DFT-PBEsol gives Ge$_{3}$N$_{8}$SiSn$_{2}$ in Pm, No. 6 a unit cell volume of 185.7 Å³ and a number of formula units Z of 1.
PET-OMAD-S (machine-learned potential) gives SSe$_{3}$Si$_{4}$Zr$_{4}$ in I4mm, No. 107 a volume of the conventional unit cell of 422.8 Å³, a number of formula units Z of 2 and a volume per atom of 17.62 Å³.
DFT-r2SCAN predicts that B$_{2}$NbTa$_{2}$ in P4/mbm, No. 127 has a unit cell volume (10 atoms) of 125.8 Å³.
DFT-r2SCAN predicts that CdPb$_{2}$S$_{3}$ in Immm, No. 71 has a volume of the conventional unit cell (Z = 2) of 294.5 Å³ and a volume per atom of 24.54 Å³.
MACE-MPA-0 (machine-learned potential) gives Heusler MnRh$_{2}$Sn a volume of the unit cell of 250.3 Å³ and a number of formula units Z of 4.
DFT-PBEsol gives MgS$_{2}$Te$_{4}$Zn$_{5}$ in P3m1, No. 156 a cell volume V (12 atoms) of 307.9 Å³ and a volume per atom of 25.66 Å³.
DFT-r2SCAN gives CFe$_{9}$Ga$_{4}$La in I4/mcm, No. 140 a unit cell volume (60 atoms) of 827.4 Å³.
PET-OMAD-S+D3(BJ) (machine-learned potential) gives Ba2CaMoO6 in I4/m a cell volume (20 atoms) of 284.0 Å³.
DFT-PBEsol gives CoGa$_{4}$PtSc$_{2}$ in Amm2, No. 38 a unit-cell volume (16 atoms) of 256.2 Å³ and a volume per atom of 16.01 Å³.
DFT-HSE06 gives InAl3P4 in Pm a volume of the unit cell of 173.5 Å³ and a number of atoms in the cell of 8.
PET-OMat-S (machine-learned potential) gives Ti4CrCu3 in P4/mmm a unit cell volume of 115.3 Å³ and a number of atoms in the cell of 8.
DFT-HSE06 gives CaO$_{3}$Sb in C2/m, No. 12 a conventional cell volume (Z = 4) of 270.5 Å³ and a volume per atom of 13.52 Å³.